First-principles data

crystal	space group	system	method	remark	result
bilayer with PtTeSe on top of Mo₀.₇₅W₀.₂₅Te₂	-	-	HSE06 with r²SCAN's spin-orbit shift	-	calculated lower sheet's gap 1.33 eV; calculated upper sheet's gap 1.13 eV
SrCoOSe	P63mc	-	DFT (r2SCAN)	-	Curie Weiss temperature -172 K
Pt(001) on CaZrO3(001) (orthorhombic perovskite structure)	-	-	r²SCAN+rVV10	-	spacing 1.94 Å
PtHf₆As₂	P6̄2m, hexagonal	-	DFT (r2SCAN)	-	mean Bader charge (Hf) 1.06 e; mean Bader charge (Pt) -2.60 e; mean Bader charge (As) -1.88 e
VScO₃	R3̄, rhombohedral	-	r²SCAN+U	-	effective density of valence states at 300 K 1.4e+21 per cm³; distance to the next valence band of its spin 0.00 eV; distance to the valence top of the other spin 2.41 eV
Rh5CuGa4	P4/mmm	-	DFT (PBEsol)	-	volume 13.4 Å³/atom
Na3Ni2SnO6	P-1	-	r²SCAN+U	-	energy above hull 11 meV/atom; density 5.17 g/cm³; formation energy with spin-orbit coupling -1.646 eV/atom
Ni₂CaSi₂	I4/mmm, tetragonal	(101) surface, terminated by half a plane of Ca over Ni	DFT (r2SCAN)	-	surface energy 1.50 J/m2
InMg₂SbN₄	Pmn2₁, orthorhombic	T = 300 K	DFT (r2SCAN)	-	lattice thermal conductivity (a) 61 W/(m K); lattice thermal conductivity (b) 37 W/(m K); lattice thermal conductivity (c) 48 W/(m K)
Ga₂Zn₂Mn₃	C2/m, monoclinic	-	DFT (PBEsol)	-	longitudinal speed of sound in a polycrystal 4.681 km/s; transverse speed of sound in a polycrystal 2.386 km/s; elastic Debye temperature 337.4 K
ZnAl2Te4	I-4	(100) surface	band alignment in G0W0 (on r²SCAN's bands)	about 0.4 eV less on a face of like energy	surface ionisation energy by G0W0 at the most stable face 7.01 eV; surface electron affinity by G0W0 at the most stable face 4.05 eV
trigonal Ag₂BaS₂ (0001) deposited on cubic strontium selenide (100)	-	-	r²SCAN+rVV10 with HSE06 band edges	-	valence offset (film less substrate) 0.0861 eV; conduction offset (film less substrate) -0.867 eV
Fe₂Sr₃O₅	Immm, orthorhombic	-	r²SCAN + SOC	-	orbital moments (spins along c, Fe) 0.041 μB; orbital moments (spins along b, Fe) 0.041 μB
film of Nb₃Sb on 4H-SiC (0001̄)	-	-	r²SCAN with HSE06 band edges	this method failed its lab check	electron barrier 1.72 eV; hole barrier 1.41 eV
PtPd₂Mg₃Sc₃	P6̄2m, hexagonal	-	DFT (r2SCAN)	-	plasma frequency 3.33 eV; rms Fermi velocity 3.43 ×10⁵ m/s; resistivity times mean free path 16.7 ×10⁻¹⁶ Ω m²; lowest plasma frequency 2.57 eV; highest plasma frequency 4.48 eV; resistivity times mean free path along best axis 8.96 ×10⁻¹⁶ Ω m²
Al₄Fe₅V	P4/mmm, tetragonal	-	DFT (r2SCAN)	-	formation energy -0.16 eV/atom